{"formula": "triclinic C14H8AgN3O3", "sg": "P-1, No. 2", "xc": "r2SCAN+rVV10 shifted to the HSE06 gap", "refractive index at 589 nm in a direction 50° from the b axis": 1.74, "n(589 nm) at 45° from c": 2.17, "n(589 nm) at 48° from c": 2.44}
{"formula": "monoclinic Ca4S3Cl2", "sg": "C2/m, No. 12", "xc": "r2SCAN+rVV10 shifted to the HSE06 gap", "n(589 nm) at 55° from c": 1.95, "n(589 nm) at 24° from the a axis": 2.00, "RI at 589 nm (along b)": 2.01}
{"formula": "Ba2LaGaSe5", "sg": "Cmc21", "xc": "r2SCAN+rVV10 shifted to the HSE06 gap", "n (E ∥ a, λ = 589 nm)": 2.70, "RI at 589 nm (along b)": 2.57, "refractive index for 589 nm light polarised parallel to the c-axis": 2.72}
{"formula": "trigonal Rb3BaMn2F9", "sg": "P-3m1, No. 164", "xc": "r2SCAN+U shifted to the HSE06 gap", "ordinary-ray index of refraction at a wavelength of 589 nm": 1.48, "refractive index for 589 nm light polarised parallel to the c-axis": 1.49}
{"formula": "monoclinic K4(H2P2O7)2·H2O", "sg": "C2/c, No. 15", "xc": "r2SCAN shifted to the HSE06 gap", "principal refractive index at 589 nm (axis close to the bc-plane normal)": 1.49, "n(589 nm) at 10° from c": 1.51, "RI at 589 nm (along b)": 1.52}
{"formula": "orthorhombic Na2InCl5", "sg": "Cmcm, No. 63", "xc": "r2SCAN+rVV10 shifted to the HSE06 gap", "n (E ∥ a, λ = 589 nm)": 1.67, "RI at 589 nm (along b)": 1.68, "refractive index for 589 nm light polarised parallel to the c-axis": 1.71}
{"formula": "orthorhombic CaZnSnO4", "sg": "Imma, No. 74", "xc": "r2SCAN shifted to the HSE06 gap", "n (E ∥ a, λ = 589 nm)": 1.87, "RI at 589 nm (along b)": 1.90, "refractive index for 589 nm light polarised parallel to the c-axis": 1.89}
{"formula": "monoclinic C2H4N8O2Zn", "sg": "C2/c, No. 15", "xc": "r2SCAN+rVV10 shifted to the HSE06 gap", "n(589 nm) at 13° from c": 1.53, "RI at 589 nm (along b)": 1.84, "n(589 nm) at 51° from the a axis": 1.95}